Simulation summary

formula & space group & system & functional & vibrational free energy at 600 K from SCPH with a machine-learned potential [meV atom⁻¹] & vibrational entropy at 600 K from SCPH with a machine-learning potential [J/(mol K)] & temperature above which the structure is dynamically stable by SCPH with a machine-learning interatomic potential [K] & σ^A (600 K, SCPH, MLIP, no zero-point motion) \\
\hline
Cu1 Sb2 Te4 Tl1 & No. 160 & temperature: 600 & PET-OMat, anharmonic (SCPH), on a structure that the potential relaxed and DFT didn't & -274.5 & 553.6 & 0.0 & 0.50 \\